| Crystal | Symmetry | Case | Theory | Result |
|---|---|---|---|---|
| (10-10)-oriented Ge1 Ni2 surface | No. 194 | terminated by a half layer of Ni over NiGe | r2SCAN | displacement of surface nickel atoms away from the middle of the slab -0.33 Å |
| Gd2 O5 Re1 | No. 85 | - | HSE06 | computed E_g 2.05 eV |
| O6 Sc4 Sr1 | No. 63 | - | r2SCANh | density 4.58 g/cm³; signed distance to the hull of all other phases (positive above) 116 meV/atom |
| Hg5 Mg1 S6 | No. 21 | - | r2SCAN | bulk modulus 58 GPa |